DFT results

Crystal & Symmetry & Theory & Remark & Result \\
\hline
CsTe$_2$Se$_6$ & R-3m & PET-MAD-S 1.6 (machine-learned potential) & - & volume of the conventional unit cell (hexagonal axes, Z = 6) 1920 Å³; volume per atom 35.56 Å³ \\
GeScBiTe4 & I-4m2 & PET-MAD-S 1.6 (machine-learned potential) & - & conventional cell volume (14 atoms) 449.0 Å³ \\
rubidium magnesium sodium telluride (RbMgNaTe$_2$) & I-4m2 & HSE06 & - & unit cell volume 354.4 Å³; number of atoms in the cell 10; volume per atom 35.44 Å³ \\
NaClO3 & P213 & vdW-DF-cx & - & unit cell volume (Z = 4) 289.8 Å³ \\
ZrPtAs$_2$Br$_2$ & Pm & rev-vdW-DF2 & - & cell volume (Z = 1) 140.4 Å³ \\
V$_2$GeAs & P2$_1$/m & r²SCAN & - & unit cell volume 127.7 Å³; number of atoms in the cell 8 \\
Al2 Ga1 In1 O6 & R3 & r2SCAN+D3(BJ) & - & unit cell volume (hexagonal axes) 290.4 Å³; number of formula units Z 3 \\
Ni-Li compound NiLi & Pm-3m & PBEsol & - & volume of the conventional unit cell 21.37 Å³; number of formula units Z 1 \\
CdGaSbSe & R3m & r2SCAN+rVV10 & - & conventional cell volume (hexagonal axes) 340.9 Å³; number of formula units Z 3 \\
europium magnesium fluoride (EuMgF$_4$) & Cmcm & r²SCAN & - & cell volume 322.1 Å³; number of atoms in the cell 24; volume per atom 13.42 Å³ \\
K$_3$Ni$_3$GeTa$_3$O$_{17}$ & P3m1 & r²SCAN & - & volume of the conventional unit cell (Z = 1) 295.9 Å³ \\
γ′-TaCo$_3$ & - & r²SCAN & - & unit cell volume 46.75 Å³; number of formula units Z 1 \\
Zr-Pt-Pd-In compound ZrPtPdIn & Imm2 & MACE-MPA-0 (machine-learned potential) & - & unit cell volume (Z = 2) 146.9 Å³; volume per atom 18.36 Å³ \\
barium gold lead oxide (BaAu$_2$PbO$_4$) & C2/m & MACE-MPA-0 (machine-learned potential) & - & unit-cell volume 321.7 Å³; number of atoms in the cell 16; volume per atom 20.11 Å³ \\
BaAgBiSeS2 & Pm & MACE-MPA-0+D3(BJ) (machine-learned potential) & - & unit-cell volume (Z = 2) 321.8 Å³; volume per atom 26.82 Å³ \\
indium gallium aluminum arsenide (InGa$_2$Al$_2$As$_5$) & R3m & LDA & - & volume of the conventional unit cell (hexagonal axes) 699.1 Å³; number of atoms in the cell 30 \\
gallium aluminum arsenide (Ga$_2$AlAs$_3$) & Cmc2$_1$ & PBEsol & - & conventional cell volume (Z = 4) 552.0 Å³; volume per atom 23.00 Å³ \\
Sr2Au2Zn3Si3 & C2 & r²SCAN & - & cell volume V 398.3 Å³; number of atoms in the cell 20 \\
In$_4$Se$_3$S & P3m1 & PBE+D3(BJ) & - & unit cell volume 227.6 Å³; number of formula units Z 1 \\
MgO & Fm-3m & r²SCAN & - & unit cell volume (8 atoms) 73.82 Å³ \\
W-V-Ir compound WVIr$_2$ & P4/mmm & optB88-vdW & - & cell volume (4 atoms) 58.20 Å³ \\
AlSbO$_4$ & Cmmm & r²SCAN & - & unit cell volume 122.2 Å³; number of formula units Z 2; volume per atom 10.18 Å³ \\
francium calcium iodide (Fr$_3$Ca$_2$I$_7$) & I4/mmm & r2SCAN+rVV10 & - & volume of the conventional unit cell 1167 Å³; number of formula units Z 2 \\
barium strontium zirconium oxide (BaSrZr$_2$O$_6$) & Amm2 & rigid-ion Morse (force field) & doubtful & cell volume 291.4 Å³; number of formula units Z 2 \\
Y2Sc3GaN6 & P3m1 & SevenNet-l3i5 (machine-learned potential) & - & unit cell volume (12 atoms) 147.9 Å³; volume per atom 12.32 Å³ \\
copper beryllium gallium selenide (CuBeGaSe$_3$) & I-42d & r²SCAN & - & conventional cell volume 969.6 Å³; number of formula units Z 8; volume per atom 20.20 Å³ \\
Ir2ZnGa & P4/mmm & r2SCAN+SOC & - & conventional cell volume (Z = 1) 54.55 Å³; volume per atom 13.64 Å³ \\
Ni2ZnSn4 & C2/m & r²SCAN & - & unit-cell volume 272.0 Å³; number of formula units Z 2 \\
Ti-Nb-Al compound TiNbAl$_6$ & P4/mmm & PBEsol & - & cell volume 124.9 Å³; number of formula units Z 1; volume per atom 15.62 Å³ \\
strontium lead fluoride (SrPbF$_6$) & R-3 & PBEsol & - & unit cell volume (hexagonal axes) 324.8 Å³; number of atoms in the cell 24 \\
hafnium zirconium chloride (HfZrCl$_6$) & P-31m & r2SCAN+D4 & - & unit cell volume 215.2 Å³; number of formula units Z 1; volume per atom 26.90 Å³ \\
Ba$_2$SbCl$_3$ & Pnma & HSEsol & - & cell volume V 723.6 Å³; number of formula units Z 4 \\